| Compound | Space group | Method | Result |
|---|---|---|---|
| monoclinic Zr8Co2N | C2/m | DFT (r2SCAN) | C46 -7.6 GPa |
| orthorhombic BaSrMgSe3 | Pnma | r2SCAN+rVV10 | C11 71.9 GPa; C12 29.3 GPa; C13 30.3 GPa; C22 79.0 GPa; C23 23.2 GPa; C33 72.8 GPa |
| tetragonal YCr4C4 | I4/m | DFT (r2SCAN) | C16 -3.7 GPa |
| Sm-type Dy | - | DFT (r2SCAN) | C11 82.4 GPa; C12 25.4 GPa; C13 16.9 GPa; C33 87.6 GPa; C44 25.4 GPa; C14 4.8 GPa |